Simulation summary

With DFT (r2SCAN), we obtain for NaLa(CO3)2 (space group Pmc21) a n_a of 1.755, an index of refraction for b-polarized light of 1.737 and a refractive index for light polarized along the c axis of 1.623.
Calculations on Zn2TeSe (space group P3m1) with DFT (r2SCAN) yield a n_o of 2.648 and a refractive index for light polarized along the c axis of 2.681.
Calculations on SnHPO3 (space group Cc) with r²SCAN and r²SCAN+rVV10 yield a refractive index with the optical electric field at polar angle 32° from the z-axis and azimuthal angle 0° from the x-axis of 1.831, an index of refraction for b-polarized light of 1.882 and a refractive index with the optical electric field at polar angle 58° from the z-axis and azimuthal angle 180° from the x-axis of 1.892.